## Au6Cu2Ge [C2/m]
r²SCAN results
interband contribution to ε2 at 0.5 eV: 98
interband contribution to ε2 at 0.75 eV: 53
interband contribution to ε2 at 1 eV: 37
interband contribution to ε2 at 1.25 eV: 28
interband contribution to ε2 at 1.5 eV: 22
interband contribution to ε2 at 2 eV: 13

## Pb2RbCsSTe2 [Cm]
MACE-MPA-0 (machine-learned potential) results
remark: doubtful: it relaxed to a cell whose proportions differ from the given one's by over 8%
transverse sound velocity vt of the polycrystalline aggregate: 0.945 km/s
θD^el: 88.78 K

## W2NaCs3O8 [P-3m1]
r²SCAN results
mh (∥ ab): 20 m0
hole effective mass along [001]: 4.4 m0

## VCoSc2O6 [R3]
r²SCAN+rVV10 results
maximum atom-resolved spin moment: 2.534 Bohr magnetons